Calculated properties

- Co2Ga8Mn (Cmmm): DFT (r2SCAN) C44 46.6 GPa, C55 37.3 GPa, C66 49.3 GPa
- C9H7NO2 (P2_1): r2SCAN+rVV10 me* along a 2.0 m₀, effective mass of electrons along the crystallographic b axis 13 m₀